Computed values

According to r2SCAN, ordered ZnGeAs0.5P1.5 (C2) has a bulk modulus of 80.6 GPa.

According to r2SCAN, LiTbO2 (Pnma) has a bulk modulus of 127 GPa.